First-principles data

When ordered Cd0.2Hg0.4Zn0.4S (R3m, no. 160) is calculated with PET-MAD-S 1.6 (machine-learned potential), the bulk modulus B0 is 62 GPa.
We ran EAM (force field) on TaCoPtAl5 (Pmm2) (remark: doubtful: it relaxed to a cell whose proportions differ from the given one's by over 8%) and found that its bulk modulus B0 is 126 GPa.
We ran DFT (r2SCAN) on TiVC (Pnma) and found that its bulk modulus B0 is 187 GPa.
When Zr2PdN (Cmcm) is calculated with DFT (r2SCAN), the bulk modulus B0 is 184 GPa.
When LaNb(PO4)2(SO4) (Cc, no. 9) is calculated with DFT (r2SCAN), the bulk modulus B0 is 62 GPa.
When ordered Ta0.5Nb2.5W (I4/mmm, no. 139) is calculated with DFT (r2SCAN), the bulk modulus B0 is 206 GPa.
When CsZr10O4N8 (P2_1/m, no. 11) is calculated with DFT (r2SCAN), the bulk modulus B0 is 133 GPa.
When Au2SiTe3 (Imm2, no. 44) is calculated with r2SCAN+rVV10, the bulk modulus B0 is 60 GPa.
When RhCu2Al3 (P-3m1, no. 164) is calculated with DFT (r2SCAN), the bulk modulus B0 is 161 GPa.
When ilmenite-type ZnSnO3 (R-3) is calculated with DFT (r2SCAN), the bulk modulus B0 is 170 GPa.
We ran MACE-MPA-0 (machine-learned potential) on Zr7TaCo2Ni2 (Cmm2, no. 35) and found that its bulk modulus B0 is 132 GPa.
We ran r2SCAN+rVV10 on La2MgBi4 (P-4m2, no. 115) and found that its bulk modulus B0 is 48 GPa.
We ran DFT (r2SCAN) on W3Mn20C6 (R-3m, no. 166) and found that its bulk modulus B0 is 143 GPa.
When BaC8 (P6/mmm, no. 191) is calculated with DFT (r2SCAN), the bulk modulus B0 is 141 GPa.
We ran r2SCAN+rVV10 on YAg3Te3 (R-3, no. 148) and found that its bulk modulus B0 is 43 GPa.
When Sc4Pd3Cu (P4/mmm, no. 123) is calculated with DFT (r2SCAN), the bulk modulus B0 is 115 GPa.
We ran DFT (r2SCAN) on Ba2Y(CO3)2F3 (Pbcn, no. 60) and found that its bulk modulus B0 is 75 GPa.
When ScZr2FeCu2Al3 (Amm2, no. 38) is calculated with DFT (r2SCAN), the bulk modulus B0 is 117 GPa.
In experiments on InAs (zincblende, F-43m), the bulk modulus is 57.9 GPa. When wurtzite InAs is calculated with r2SCAN+rVV10, the bulk modulus B0 is 60 GPa.
We ran DFT (r2SCAN) on CsMg2P3O10 (Pbcn, no. 60) and found that its bulk modulus B0 is 55 GPa.
We ran DFT (r2SCAN) on YTiC2 (P6_3/mmc, no. 194) and found that its bulk modulus B0 is 178 GPa.
We ran PET-OMat-S+D3(BJ) (machine-learned potential) on ordered In0.2Ga0.2Al0.6Sb (Cm, no. 8) and found that its bulk modulus B0 is 50 GPa.
We ran DFT (r2SCAN) on Ag2GeS3 (P2_1/c, no. 14) and found that its bulk modulus B0 is 30 GPa.
We ran DFT (r2SCAN) on ScMgPtAg (F-43m) and found that its bulk modulus B0 is 110 GPa.
When LaGaBi2 (P6/mmm, no. 191) is calculated with r2SCAN+rVV10, the bulk modulus B0 is 59 GPa.
We ran r2SCAN+rVV10 on RbCaIBr2 (P4mm, no. 99) and found that its bulk modulus B0 is 19 GPa.
When Ca2Sn2AsP (P4mm) is calculated with r2SCAN+rVV10, the bulk modulus B0 is 51 GPa.
We ran DFT (r2SCAN) on CaRhN (P4/mmm) and found that its bulk modulus B0 is 113 GPa.
We ran DFT (r2SCAN) on BaIn6Sn (P4/mmm) and found that its bulk modulus B0 is 40 GPa.
We ran Stillinger-Weber (force field) on ordered Cd0.25Zn0.75S0.5Se0.5 (Cm, no. 8) and found that its bulk modulus B0 is 73 GPa.
When Nb3Mn3C (I4_1md, no. 109) is calculated with DFT (r2SCAN), the bulk modulus B0 is 149 GPa.
We ran DFT (r2SCAN) on Mn4Co8Si3B (Pm-3m, no. 221) and found that its bulk modulus B0 is 244 GPa.